Simulation summary

PBEsol run on NiAs-type vanadium monosulfide (space group P6₃/mmc, #194) finished: unit cell volume = 51.58 Å³, number of atoms in the cell = 4, volume per atom = 12.90 Å³
PBE+D3(BJ) run on lithium tellurite (space group C2/c, #15) finished: volume of the conventional unit cell (Z = 8) = 623.7 Å³, volume per atom = 12.99 Å³
r2SCAN run on CoSc₇Cl₁₂ (space group R-3, #148) finished: unit cell volume (hexagonal axes, Z = 3) = 1402 Å³, volume per atom = 23.37 Å³
PBEsol run on BaSrO₂ (space group P4/mmm, #123) finished: conventional cell volume = 75.53 Å³, number of formula units Z = 1
SG4 run on AgAuIn4 (space group I422) finished: unit cell volume (Z = 2) = 259.2 Å³, volume per atom = 21.60 Å³
r2SCAN+rVV10 run on HgBe₂Te₃ (space group Imm2, #44) finished: unit-cell volume (Z = 6) = 934.2 Å³
r2SCAN+rVV10 run on palladium(II) chloride (space group C2/m, #12) finished: cell volume V (Z = 2) = 135.8 Å³
r2SCAN run on ThNi5Si3 (space group Pnma) finished: unit cell volume (Z = 4) = 479.5 Å³
HSE06 run on CaLu₂O₄ (space group Pnma, #62) finished: volume of the unit cell (Z = 4) = 371.8 Å³
LDA run on cubic Ag2O (space group Pn-3m) finished: unit-cell volume = 101.9 Å³, number of formula units Z = 2
optB86b-vdW run on Sn2O3 (space group R-3) finished: volume of the unit cell (hexagonal axes) = 513.9 Å³, number of atoms in the cell = 30
PBE run on Pt3Zn3Sn2 (space group Pmm2) finished: unit cell volume (8 atoms) = 143.1 Å³, volume per atom = 17.89 Å³
PBEsol run on Pb₆SiO₈ (space group F-43m, #216) finished: volume of the unit cell (Z = 4) = 1182 Å³
PBE run on YSc2Al2As5 (space group R3m) finished: unit cell volume (hexagonal axes, Z = 3) = 619.7 Å³
r2SCAN run on nitinol (space group P4/nmm, #129) finished: cell volume (Z = 2) = 53.79 Å³
r2SCAN run on cubic rubidium manganese fluoride (remark: not the ground state) finished: unit cell volume (Z = 1) = 75.80 Å³
r2SCAN run on Sr₃ZrSe₅ (space group C2/c, #15) finished: unit-cell volume = 1110 Å³, number of formula units Z = 4
r2SCAN run on TaCoGe (space group Pnma, #62) finished: volume of the unit cell (Z = 4) = 165.2 Å³
PBE run on Zr₄TiRu₆As₆ (space group Im-3m, #229) finished: cell volume V (34 atoms) = 553.5 Å³
r2SCAN+rVV10 run on Li₂V₃F₈ (space group R-3m, #166) finished: unit cell volume (hexagonal axes, 39 atoms) = 452.0 Å³, volume per atom = 11.59 Å³
PBEsol run on Nowotny–Juza lithium zinc nitride finished: cell volume (Z = 4) = 114.2 Å³
PBEsol run on CaSnS₂ (space group P4/mmm, #123) finished: volume of the unit cell (Z = 1) = 92.52 Å³, volume per atom = 23.13 Å³
revPBE run on YFe₃ (space group R-3m, #166) finished: cell volume (hexagonal axes, Z = 9) = 565.6 Å³
SevenNet-0 (machine-learned potential) run on La₄Sn₃PbO₄ (space group I4mm, #107) finished: unit cell volume = 575.8 Å³, number of formula units Z = 2, volume per atom = 23.99 Å³